First-principles data

We ran r²SCAN+rVV10 on 3R-NbSe2 (space group R3m) and found that its C<sub>v</sub>(50 K) is 18.3 J/(mol K), its C<sub>v</sub>(100 K) is 45.0 J/(mol K), its C<sub>v</sub>(200 K) is 64.8 J/(mol K), its C<sub>v</sub>(298 K) is 69.9 J/(mol K), its C<sub>v</sub>(600 K) is 73.5 J/(mol K) and its C<sub>v</sub>(1000 K) is 74.4 J/(mol K). When NbSe2 (P63/mmc) is measured, the heat capacity is 73.52 J/(mol K) (298.15 K).
We ran r²SCAN+rVV10 on AgBiO2 (space group P21/m) and found that its C<sub>v</sub>(50 K) is 30.8 J/(mol K), its C<sub>v</sub>(100 K) is 51.6 J/(mol K), its C<sub>v</sub>(200 K) is 74.8 J/(mol K), its C<sub>v</sub>(298 K) is 85.6 J/(mol K), its C<sub>v</sub>(600 K) is 95.6 J/(mol K) and its C<sub>v</sub>(1000 K) is 98.4 J/(mol K).
When Cs<sub>2</sub>NaO<sub>4</sub>V (space group No. 11) is calculated with r²SCAN, the C<sub>v</sub>(50 K) is 60.0 J/(mol K), the C<sub>v</sub>(100 K) is 103.2 J/(mol K), the C<sub>v</sub>(200 K) is 144.0 J/(mol K), the C<sub>v</sub>(298 K) is 163.2 J/(mol K), the C<sub>v</sub>(600 K) is 187.2 J/(mol K) and the C<sub>v</sub>(1000 K) is 194.4 J/(mol K).
We ran r²SCAN+rVV10 on Ag2CdGeTe4 (space group I-4) and found that its C<sub>v</sub>(50 K) is 104.0 J/(mol K), its C<sub>v</sub>(100 K) is 159.2 J/(mol K), its C<sub>v</sub>(200 K) is 187.2 J/(mol K), its C<sub>v</sub>(298 K) is 193.6 J/(mol K), its C<sub>v</sub>(600 K) is 198.4 J/(mol K) and its C<sub>v</sub>(1000 K) is 199.2 J/(mol K).
When SiTe<sub>2</sub> (space group No. 72) is calculated with r²SCAN+rVV10, the C<sub>v</sub>(50 K) is 33.9 J/(mol K), the C<sub>v</sub>(100 K) is 48.6 J/(mol K), the C<sub>v</sub>(200 K) is 63.3 J/(mol K), the C<sub>v</sub>(298 K) is 68.7 J/(mol K), the C<sub>v</sub>(600 K) is 73.2 J/(mol K) and the C<sub>v</sub>(1000 K) is 74.1 J/(mol K).
We ran r²SCAN+rVV10 on BiF<sub>8</sub>Ta (space group No. 11) and found that its C<sub>v</sub>(50 K) is 61 J/(mol K), its C<sub>v</sub>(100 K) is 119 J/(mol K), its C<sub>v</sub>(200 K) is 181 J/(mol K), its C<sub>v</sub>(298 K) is 210 J/(mol K), its C<sub>v</sub>(600 K) is 237 J/(mol K) and its C<sub>v</sub>(1000 K) is 245 J/(mol K).
When SrLaAlO4 (space group I4mm) is calculated with r²SCAN, the C<sub>v</sub>(50 K) is 18.9 J/(mol K), the C<sub>v</sub>(100 K) is 57.4 J/(mol K), the C<sub>v</sub>(200 K) is 111.3 J/(mol K), the C<sub>v</sub>(298 K) is 137.9 J/(mol K), the C<sub>v</sub>(600 K) is 163.8 J/(mol K) and the C<sub>v</sub>(1000 K) is 170.8 J/(mol K).
When SmMoO4F (space group P21/c) is calculated with r²SCAN, the C<sub>v</sub>(50 K) is 28.0 J/(mol K), the C<sub>v</sub>(100 K) is 67.2 J/(mol K), the C<sub>v</sub>(200 K) is 112.0 J/(mol K), the C<sub>v</sub>(298 K) is 134.4 J/(mol K), the C<sub>v</sub>(600 K) is 160.3 J/(mol K) and the C<sub>v</sub>(1000 K) is 168.7 J/(mol K).